First-principles data

r²SCAN+D4 run on Ga₂S₃ (gallium(III) sulfide) (space group Cm, No. 8) finished: volume of the unit cell = 469.5 Å³, number of atoms in the cell = 20
DFT (r2SCAN) run on W₂VGeSi₅ (space group Fmm2, No. 42) finished: unit cell volume (36 atoms) = 483.9 Å³